First-principles data

compound	space group	case	functional	remark	result	measured
Pt4AuCu	P4/mmm, #123	(110)-oriented surface, d_slab = 3.9 Å	AM05	-	work function 5.50 eV	-
HgBe2In2Cl6	P-1, #2	-	r2SCAN+rVV10	-	quadrupole coupling size (In) 104 MHz; highest NQR line (In) 15.8 MHz	-
C2/c Nb2O5(001) on R-3m MgCN2(01-12)	-	-	r2SCAN+rVV10	-	work of separation 0.56 J/m²; shortest distance across 2.00 Å; interface dipole 1.17 eV	-
Mg2GeO4	Imma, #74	-	HSE06	-	calculated band gap 4.93 eV	Mg2GeO4 (spinel, Fd-3m): optical gap = 5.1 eV (film, spectroscopic ellipsometry)
NbPo2	R3m	-	r2SCAN+rVV10	-	electrons per atom (filled shells, Nb 4d) 4.2; band centre from the Fermi level (filled shells, Nb 4d) -2.09 eV; electrons per atom (filled shells, Po 6p) 4.2; band centre from the Fermi level (filled shells, Po 6p) -2.72 eV	-
CuAg2InTiSe4	P-42m, #111	-	MACE-MPA-0 (machine-learned potential)	-	volume 28.0 Å³/atom	-
CuMo2SbO8	C2/c	-	r2SCAN+SOC	The undoped crystal's own electrons and holes change the coefficient by 10 μV/K or more up to 10¹⁹ per cm³ at 600 K and up to 10²⁰ at 900 K, and the second set's often at heavier doping and lower temperature too. Those values, of which some even have their sign reversed, hang on the gap, and on giving electrons and holes the same relaxation time. r2SCAN usually makes a gap too narrow. HSE06 gives these bands a gap of 1.51 eV; The holes are so heavy that they may hop rather than move in bands, which the calculation assumes	undoped carriers of each sign (600 K) 1.1e+18 per cm³; undoped carriers of each sign (900 K) 2.2e+19 per cm³	-
Zn2Si2As3P	C2, #5	-	HSE06	-	net moment 0.00 μB/atom	-
BiAsN	Cm, #8	-	r2SCAN+rVV10	-	hole mass (along a) 0.39 m_e; hole mass (along b) 0.49 m_e; hole mass (normal to the ab plane) 8.5 m_e	-
C8H6F3IO6S	P-1, #2	-	r2SCAN+rVV10	-	energy above hull 298 meV/atom; cohesive energy 4.69 eV/atom; density 2.33 g/cm³; formation energy with spin-orbit coupling -0.689 eV/atom	-
Pb5ZrTi4O15	Cmm2, #35	-	at 0 K, r2SCAN+rVV10	-	largest clamped Pockels coefficient r 25.82 pm/V; largest clamped n³r 386.7 pm/V; clamped n³r over the permittivity along the field in the best direction 6.56 pm/V	-
Cu3Zn5	Cmmm, #65	-	PBEsol	-	phonon-limited resistivity at 300 K 3.6 μΩ cm	-